First-principles data

compound; space group; method; result
C6H18ClN3O7S; No. 159; r²SCAN+rVV10 shifted to the HSE06 gap; "long-wavelength index of refraction 1.63; optical permittivity ε_opt 2.66; optical constant n at 589 nm 1.64; long-wavelength birefringence 0.011; birefringence at 589 nm 0.011; Abbe number (ν_d) 73"
K4U3MoO12; No. 139; r²SCAN+U; "effective density of states in the valence band at room temperature 1.9e+21 cm^-3; valence-band separation E_v1 − E_v2 within the VBM spin channel 0.00 eV; energy separation between the spin-up and spin-down valence-band maxima 1.27 eV"